Computed values

With RS-DDH, we obtain for monoclinic tin sesquioxide (space group No. 14) (-2.25% (001) biaxial strain, out-of-plane dimension fixed) a calculated energy band gap of 2.3 eV.
With r2SCAN, we obtain for tetragonal BaCaIn2Al2Te8 (space group No. 89) ((001) plane strained biaxially by -3%) (remark: doubtful) an ε∞ (isotropic average) of 7.733 and a static refractive index n(0) averaged over directions of 2.781.
Calculations on the (10-2) facet of triclinic Hf3TiO8 (space group No. 2) (terminated by 5 O over Hf2O) with r2SCAN yield a displacement of surface oxygen atoms away from the middle of the slab of -0.09 Å.
Calculations on orthorhombic CaAu2P4 (space group No. 70) with r2SCAN yield an EFG Vzz (Ca) of -2.00 ×10²¹ V/m², an EFG asymmetry parameter η at the Ca site of 0.34, an unsigned quadrupole coupling constant (QCC) of Ca of 1.97 MHz, a position of the highest-frequency peak in the calcium NQR spectrum of 0.418 MHz, an EFG Vzz (P) of -8.15 ×10²¹ V/m² and an EFG asymmetry parameter η at the P site of 0.69.
With SevenNet-0 (machine-learned potential), we obtain for Ir2Sb5O12 (space group C2/m) (remark: without LO-TO splitting) an ω_max(Γ) of 587 cm⁻¹.
Calculations on orthorhombic NiRu3Al4 (space group No. 47) with r2SCAN yield a spectral reflectance R(λ) at 450 nm of 46 %, a spectral reflectance R(λ) at 550 nm of 43 %, a spectral reflectance R(λ) at 633 nm of 45 % and a spectral reflectance R(λ) at 650 nm of 45 %.
With B3LYP, we obtain for LaCuOTe (space group P4/nmm) a formation energy per atom of -2.1 eV per atom.
With r2SCAN+rVV10, we obtain for amorphous HfO2-Ta2O5 (molar ratio 66.7:33.3) (remark: a learned potential made the glass) a mean Born charge of Hf of 5.18 e, a mean Born charge of O of -2.48 e and a mean Born charge of Ta of 6.01 e.
With r2SCAN, we obtain for monoclinic La2Co2Zn (space group No. 15) a DOS at EF of 0.58 per eV per atom.
Calculations on monoclinic Y6Si2TeS3 (space group No. 12) with r2SCAN yield a formation energy per atom of -1.7 eV per atom.
Calculations on Ti5VIr6 (space group Immm) with r2SCAN yield a V/N of 15 A^3/atom.
Calculations on trigonal Pd2AuTe6 (space group No. 162) with optB86b-vdW yield a theoretical density of 8.61 g/cm^3, an E_hull (compound itself excluded from the hull) of 1 meV/atom and an electronic density of states at the Fermi level N(EF) of 0.59 per eV per atom.
With HSE06, we obtain for a hydrogen dopant on an oxygen site (H_O) in amorphous Al18.18O63.64Zr18.18 (mean across sites) (remark: this method failed its lab check; a learned potential made the glass; only 2 of 6 sites gave a value) an effective U for charge state 0 of 0.22 eV.
With r2SCAN+rVV10, we obtain for Cu (111) on an YAlO3 (001) (orthorhombic perovskite type) substrate (remark: this method failed a lab check: a work of adhesion's change between two substrates) an ideal work of separation (W_sep) of 1.18 J/m2, a W_adh (upper limit 2 × metal surface energy) of 1.18 J/m2 and an angle of contact of 111 °.
Calculations on cubic Nb3Ge (100)/hexagonal BeO (10-10) with r2SCAN+rVV10 with HSE06 band edges (remark: this method failed a lab check: a barrier's change between two metals on one substrate) yield a barrier height ΦBn of 4.84 eV and a barrier height ΦBp of 4.76 eV.
With r2SCAN, we obtain for orthorhombic CaLa31O32Se8S16 (space group No. 25) a formation energy per atom of -3.1 eV per atom.